{"compound": "intermetallic AuAg6", "space_group": "R-3m", "method": "PET-OMat-S (machine-learned potential)", "unit cell volume (hexagonal axes) [Å³]": 376.4, "number of atoms in the cell": 21}
{"compound": "Zr4S3Se3Te2", "space_group": "Pm", "method": "PBE+D3(BJ)", "unit cell volume [Å³]": 295.1, "number of formula units Z": 1}
{"compound": "quaternary Heusler MnFeCoGa", "method": "PBEsol", "unit cell volume [Å³]": 177.7, "number of formula units Z": 4, "volume per atom [Å³]": 11.10}
{"compound": "NaBi4O6I", "space_group": "P6/mmm", "method": "PBEsol", "volume of the conventional unit cell (12 atoms) [Å³]": 298.2, "volume per atom [Å³]": 24.85}
{"compound": "Ga3AlAs4", "space_group": "R3m", "method": "PBEsol", "unit-cell volume (hexagonal axes, 24 atoms) [Å³]": 545.0}
{"compound": "Nb3Fe8Ir", "space_group": "P3m1", "method": "r2SCAN", "volume of the unit cell [Å³]": 160.1, "number of formula units Z": 1}
{"compound": "intermetallic RhAu3Cu4", "space_group": "I4/mmm", "method": "MACE-MPA-0 (machine-learned potential)", "unit cell volume (16 atoms) [Å³]": 234.1}
{"compound": "Na2Al2As3", "space_group": "P21/c", "method": "PBEsol", "volume of the conventional unit cell [Å³]": 1255, "number of atoms in the cell": 56}
{"compound": "Sc6PbB10Bi", "space_group": "P3m1", "method": "r2SCAN+rVV10", "volume of the unit cell (18 atoms) [Å³]": 229.7}
{"compound": "intermetallic Sr2Zn4TlIn", "space_group": "R-3m", "method": "PET-OMAD-S (machine-learned potential)", "cell volume V (hexagonal axes) [Å³]": 530.3, "number of formula units Z": 3}
{"compound": "Ta2WC3", "space_group": "I4/mmm", "method": "MACE-MPA-0 (machine-learned potential)", "unit-cell volume (12 atoms) [Å³]": 131.3}
{"compound": "Ca2RuIrGaSi", "space_group": "Pmm2", "method": "PET-MAD-S 1.6 (machine-learned potential)", "volume of the conventional unit cell (6 atoms) [Å³]": 125.7}
{"compound": "TaNbSe5", "space_group": "I4mm", "method": "revPBE", "unit cell volume (Z = 2) [Å³]": 574.8, "volume per atom [Å³]": 41.06}
{"compound": "2H-strontium nickelate", "method": "HSE06", "conventional cell volume [Å³]": 118.8, "number of formula units Z": 2}
{"compound": "intermetallic TiMn4Al8", "space_group": "I4/mmm", "method": "PBE", "conventional cell volume [Å³]": 364.4, "number of formula units Z": 2}
{"compound": "titanium tungsten cobalt germanide Ti3WCo2Ge3", "space_group": "Amm2", "method": "SevenNet-l3i5 (machine-learned potential)", "volume of the conventional unit cell [Å³]": 261.5, "number of formula units Z": 2, "volume per atom [Å³]": 14.53}
{"compound": "zinc-blende beryllium monosulfide", "space_group": "F-43m", "method": "AFQMC", "cell volume V [Å³]": 114.7, "number of formula units Z": 4, "volume per atom [Å³]": 14.34}
{"compound": "MnP-type zirconium monotelluride", "method": "r2SCAN", "unit cell volume (8 atoms) [Å³]": 198.3, "volume per atom [Å³]": 24.78}
{"compound": "KSr2SbO", "space_group": "P4/mmm", "method": "AM05", "cell volume V [Å³]": 132.4, "number of atoms in the cell": 5}
{"compound": "SnPt2Sb2Te6", "space_group": "R3m", "method": "rev-vdW-DF2", "unit cell volume (hexagonal axes) [Å³]": 912.3, "number of formula units Z": 3}
{"compound": "MgCdZn2S4", "space_group": "Amm2", "method": "PBEsol", "cell volume V (16 atoms) [Å³]": 341.7}
{"compound": "intermetallic Ru5Rh", "space_group": "P-62m", "method": "r2SCAN", "unit-cell volume [Å³]": 81.09, "number of atoms in the cell": 6}
{"compound": "lanthanum cobalt silicide LaCoSi3", "space_group": "I4mm", "method": "LDA", "conventional cell volume [Å³]": 161.8, "number of formula units Z": 2}
{"compound": "cadmium zinc selenide Cd3Zn2Se5", "space_group": "R3m", "method": "SevenNet-0 (machine-learned potential)", "unit cell volume (hexagonal axes) [Å³]": 820.6, "number of formula units Z": 3, "volume per atom [Å³]": 27.35}